{"formula": "Ti2AgN", "sg": "No. 166", "xc": "r2SCAN", "energy above the ground-state hull [meV atom⁻¹]": 77, "atomization energy per atom [eV atom⁻¹]": 5.27, "density of states at the Fermi energy [per eV per atom]": 0.28, "unenhanced Sommerfeld coefficient γ [mJ/(mol K²)]": 2.64, "D_calc [g cm⁻³]": 6.65}
{"formula": "La3BiSe2", "sg": "No. 164", "xc": "r2SCAN+rVV10", "energy above the ground-state hull [meV atom⁻¹]": 21, "atomization energy per atom [eV atom⁻¹]": 5.37, "density of states at the Fermi energy [per eV per atom]": 0.46, "unenhanced Sommerfeld coefficient γ [mJ/(mol K²)]": 6.42, "D_calc [g cm⁻³]": 7.06, "formation energy per atom including spin-orbit coupling [eV atom⁻¹]": -1.926}
{"formula": "Mg2Fe3Ga", "sg": "R-3m", "xc": "PBEsol+DMFT", "electronic specific heat coefficient [mJ/(mol K²)]": 133.20}
{"formula": "non-crystalline Si-N-H-O (21 at.% N, 8 at.% H and 7 at.% O, balance Si, density 2.140 g/cm³)", "xc": "r2SCAN+rVV10", "remark": "a learned potential made the glass", "S_vib(300 K) [k_B per atom]": 1.88, "zero-point vibrational energy (ZPVE) [meV atom⁻¹]": 92.2}
{"formula": "PdAlO2", "sg": "No. 166", "xc": "PBEsol+DMFT", "electronic specific heat coefficient [mJ/(mol K²)]": 1.396}
{"formula": "Cu2InGaO4", "sg": "C2/m", "xc": "r2SCAN", "lowest zone-center optical phonon frequency (negative if imaginary) [1/cm]": 96.95, "linear CTE α_avg (300 K) [ppm/°C]": 5.171, "average Grüneisen parameter at room temperature": 0.858, "molar heat capacity at constant pressure and 300 K [J/(mol K)]": 158.32, "S(298.15 K) [J/(mol K)]": 179.52}
{"formula": "CaPtGeO6", "sg": "No. 163", "xc": "r2SCAN", "phonon entropy at 50 K [J/(mol K)]": 9.9, "phonon entropy at 100 K [J/(mol K)]": 37.8, "phonon entropy at 200 K [J/(mol K)]": 104.4, "phonon entropy at 298 K [J/(mol K)]": 163.8, "phonon entropy at 600 K [J/(mol K)]": 297.0, "phonon entropy at 1000 K [J/(mol K)]": 405.9}
{"formula": "tetragonal triiron boride (Fe3B)", "sg": "No. 82", "xc": "r2SCAN", "constant-volume heat capacity at 50 K [J/(mol K)]": 10.0, "constant-volume heat capacity at 100 K [J/(mol K)]": 37.2, "constant-volume heat capacity at 200 K [J/(mol K)]": 70.4, "constant-volume heat capacity at 298 K [J/(mol K)]": 84.0, "constant-volume heat capacity at 600 K [J/(mol K)]": 95.2, "constant-volume heat capacity at 1000 K [J/(mol K)]": 98.0}